DFT results

According to HSE, NaLaSe2 (space group No. 166) has a phonon thermal conductivity in the direction of highest conductivity at 300 K from HSE06 Boltzmann transport calculations of 3.51 W/m·K.

According to r2SCAN+rVV10 shifted to the HSE06 gap, CeBr3Cl (space group No. 74) has a theoretical E_onset − Eg of 0.23 eV, a direct-transition absorption onset at α = 10 × 10⁴ cm⁻¹ of 2.61 eV, a 589 nm absorption coefficient due to k-conserving transitions of 0.32 per μm and a η_max of an ideal 0.5 μm thick solar cell (direct transitions only) of 17.4 %.

According to r²SCAN, Tl2PtNp3O12 (space group No. 166) has an E_form of -2.23 eV per atom.

At the r²SCAN level, Zr2NiCu3Si4 (space group No. 115) shows a Zr 4d PDOS per atom integrated over occupied states of 3.3, a mean energy of the filled zirconium 4d states measured from the Fermi level of -2.75 eV, a Ni 3d PDOS per atom integrated over occupied states of 8.9, a mean energy of the filled nickel 3d states measured from the Fermi level of -2.47 eV, a Cu 3d PDOS per atom integrated over occupied states of 9.7 and a mean energy of the filled copper 3d states measured from the Fermi level of -4.33 eV.

At the r²SCAN level, La2ScHfPt2 (space group Ibam) shows an elastic stiffness constant C11 of 120 GPa, an elastic stiffness constant C12 of 69.0 GPa, an elastic stiffness constant C13 of 61.3 GPa, an elastic stiffness constant C22 of 134 GPa, an elastic stiffness constant C23 of 70.8 GPa and an elastic stiffness constant C33 of 120 GPa.

At the r2SCAN+rVV10 level, CaIn4SnSe8 (space group R3m) shows a reflectance (λ = 450 nm) of 31 %, a reflectance (λ = 550 nm) of 27 %, a reflectance (λ = 633 nm) of 26 % and a reflectance (λ = 650 nm) of 26 %.

According to r2SCAN+rVV10, CaHgGa2Cl8 (space group R-3) has an E_form of -1.59 eV per atom.

At the HSE level, Ba_La in La2AuIn8 (space group No. 123) (1 out of 8) shows an electronic density of states near the Fermi level (within about 0.4 eV) of 0.369 states/eV per atom.

At the r²SCAN level, Cs2CuAuH6 (space group No. 139) shows an electric field gradient Vzz at Cs of -1.11 ×10²¹ V/m², an electric field gradient asymmetry η at the cesium nucleus of 0.00, a modulus of the cesium nuclear quadrupole coupling e²Qq/h of 0.092 MHz, a frequency of the uppermost Cs NQR line of 0.020 MHz, an electric field gradient Vzz at Cu of -16.6 ×10²¹ V/m² and an electric field gradient asymmetry η at the copper nucleus of 0.00.

At the r2SCAN+rVV10 level, a (101) slab of tetragonal SiS2 shows a specific surface energy of 0.89 J/m^2.

According to r2SCAN shifted to the HSE06 gap, Ac2MgGeO6 (space group No. 123) has a direct-transition absorption onset at α = 1 × 10⁴ cm⁻¹ of 5.63 eV, a theoretical E_onset − Eg of 0.50 eV, a direct-transition absorption onset at α = 10 × 10⁴ cm⁻¹ of 6.48 eV, a 589 nm absorption coefficient due to k-conserving transitions of 0.00 per μm and a η_max of an ideal 0.5 μm thick solar cell (direct transitions only) of 0.0 %.

According to r²SCAN, CrPN3 (space group Amm2) has a V/N of 12.0 Å³ per atom.